DFT results

We ran r2SCAN+rVV10 with HSE06 band edges on Mo0.75W0.25Se2 on HfSSe (remark: this method failed a lab check: barrier for holes) and found that its band offset VBM(bottom layer) − VBM(top layer) is -0.637 eV. When LaCu3S3 [P-31m] (temp. 300 K) is calculated with DFT (r2SCAN), the lattice contribution to the thermal conductivity is 1.5 W/(m K), the lattice thermal conductivity κl in the absence of isotopic disorder is 1.5 W/(m K), the lattice thermal conductivity at a grain size of 100 nm is 1.2 W/(m K), the lattice contribution to the thermal diffusivity is 0.75 mm²/s, the CV is 2.06 MJ/(m³ K) and the heat-capacity-weighted relative anharmonic linewidth (% of phonon frequency) is 4.7. When Na2UO4 (sodium monouranate) [P2/m] is calculated with r2SCAN+rVV10, the computed minimum direct band gap is 2.08 eV. When La2Pt4CuP3 [P-4m2] is calculated with DFT (r2SCAN), the number of electrons in occupied 3d states per Cu atom is 9.7, the band center ε_3d − EF of occupied Cu states is -2.95 eV, the number of electrons in occupied 3p states per P atom is 3.6 and the band center ε_3p − EF of occupied P states is -4.80 eV. When Ni2GaAl2 [P-3m1] is calculated with DFT (r2SCAN), the average volume per atom is 13.6 Å3/atom. When BiAsO3 [P21/c] is calculated with DFT (r2SCAN), the distance between the nearest arsenic and oxygen atoms is 1.75 Å and the distance between the nearest bismuth and oxygen atoms is 2.14 Å. When SmAm4Se5 [R-3m] is calculated with r2SCAN+rVV10, the rigidity modulus is 38.5 GPa, the E-modulus is 95.6 GPa, the Poisson ratio is 0.24, the mass per unit volume is 9.52 g/cc, the inverse volume compressibility is 61.3 GPa and the A^U is 2.1. When MgP2O6 (magnesium metaphosphate) [P-31m] is calculated with DFT (r2SCAN), the θD from elastic constants is 910.8 K.